Task: estimate the G₀W₀@r2SCAN result for monoclinic TaSbO5 [C2/c] (start: r²SCAN).
Answer: least direct gap by G0W0 from r2SCAN 5.20 eV and excess of the least direct gap over the band gap by G0W0 from r2SCAN 0.35 eV

Q: What does G₀W₀@r2SCAN give for hexagonal Li8GeO6 [P63cm] (start: r²SCAN)?
A: The least direct gap by G0W0 from r2SCAN is 7.08 eV and the excess of the least direct gap over the band gap by G0W0 from r2SCAN is 0.00 eV.